First-principles data

Formula & Symmetry & Theory & Magnitude of the largest Cr magnetic moment within atomic spheres [μ_B] \\
\hline
triclinic Cr3 Mg1 O24 S3 Se3 & P1 & HSE06 & 2.46 \\